Calculated properties

| Compound | Space group | Functional | Energy above hull [meV/atom] | Cohesive energy [eV/atom] | States at Fermi level [per eV per atom] | Unenhanced Sommerfeld coefficient [mJ/(mol K²)] | Density [g/cm³] | Formation energy with spin-orbit coupling [eV/atom] |
|---|---|---|---|---|---|---|---|---|
| ScPt$_{2}$Zn$_{2}$ | No. 11 | DFT-r2SCAN | 50 | 4.50 | 0.38 | 4.45 | 12.13 | -0.805 |